Within r2SCAN+D3(BJ), ordered Cs0.75Na0.25Cl [Pm-3m] (remark: doubtful: it includes the strain energy of another functional's geometry) is found to have a formation energy referenced to the Fm-3m phases of NaCl and CsCl of 114.2 meV atom⁻¹.